Calculated properties

r2SCAN+rVV10 predicts that Au2Br6Np [C2/c] has a formation energy relative to the convex hull of 57 meV atom⁻¹, a cohesive energy of 3.27 eV/atom, a density ρ of 6.41 g/cm3 and an energy of formation including the spin-orbit interaction of -0.868 eV/atom.
r2SCAN meta-GGA gives Cu6InPd12 [R-3] a ρλ figure of merit along the worst transport axis of 22.9 ×10⁻¹⁶ Ω m².
r2SCAN+U gives DyNi(SO4)(OH)3 [Pnma] a mean Ni spin moment together with the spin it induces in its surroundings of 2 Bohr magnetons.
MACE-MPA-0 (machine-learned potential) predicts that S5SeSr6 [C2/m] has a compression modulus of 46 GPa.